First-principles data

Al<sub>5</sub>Cu<sub>5</sub>Ca<sub>2</sub> (Pmmm) | r2SCAN | electron phonon coupling lambda 0.33 | three lowest branches share of lambda 15 % | superconducting temperature 0.00 K | superconducting temperature anisotropic 0.00 K | Sommerfeld coefficient with phonon enhancement 14 mJ/(K² mol of formula units) | states of both spins at Fermi level 0.38 per eV per atom
ZrSiO4 (I41/amd), Al on Si's site next to La on Zr's site | HSE06 (remark: Al_Si–La_Zr(+2) can rearrange into a lower defect; the host may rearrange around Al_Si–La_Zr(+2)) | net spin moment (charge +2) 2 μB
GaRh<sub>5</sub>S<sub>8</sub> (I-4m2), neutral oxygen at an interstitial site (O<sub>i</sub>), 28-atom cell, from the pure elements | MS-B86bl (remark: doubtful: it includes the strain energy of another functional's geometry) | formation energy -0.90 eV
P63/mmc WS2(0001) on Pna21 CdP2(100) | r2SCAN+rVV10 | work of separation 0.35 J/m² | shortest distance across 2.89 Å | interface dipole -0.09 eV